monoclinic Co2SrO4 (P21/m)
functional: r²SCAN+U
field gradient Vzz (Sr): -4.70 ×10²¹ V/m²
field gradient's asymmetry (Sr): 0.46
quadrupole coupling size (Sr): 34.7 MHz
highest NQR line (Sr): 5.67 MHz

Ca2Cu4Al5 (Fmmm)
functional: DFT (r2SCAN)
field gradient Vzz (Ca): 2.25 ×10²¹ V/m²
field gradient's asymmetry (Ca): 0.01
quadrupole coupling size (Ca): 2.22 MHz
highest NQR line (Ca): 0.475 MHz
field gradient Vzz (Cu): -1.86 ×10²¹ V/m²
field gradient's asymmetry (Cu): 0.56